Computed values

compound	symmetry	method	result
tetragonal Zr2NbFe5B2	No. 127	r²SCAN	colour CIELAB (L*) 81; colour CIELAB (a*) -1; colour CIELAB (b*) 0.00; colour CIELAB (C*) 1
monoclinic Sr3Pt2Ge4	No. 12	r²SCAN	electrons per atom (filled shells, Pt 5d) 9.2; band centre from the Fermi level (filled shells, Pt 5d) -3.39 eV; electrons per atom (filled shells, Ge 4s) 1.5; band centre from the Fermi level (filled shells, Ge 4s) -8.66 eV; electrons per atom (filled shells, Ge 4p) 3.2; band centre from the Fermi level (filled shells, Ge 4p) -2.76 eV